DFT results

Compound & Symmetry & Functional & Electron effective mass for density of states calculations [mₑ] & N$_{c}$ at 300 K [cm^-3] & gap to the next-higher conduction band [eV] & m$_{h}$ [mₑ] & Density of states effective mass of holes [mₑ] & VB effective density of states at 300 K [cm^-3] \\
\hline
orthorhombic Br7 Cs1 In2 Sn2 & Imm2, orthorhombic & r2SCAN+rVV10 & 1.1 & 3.1e+19 & 0.08 & 0.50 & 1.5 & 4.5e+19 \\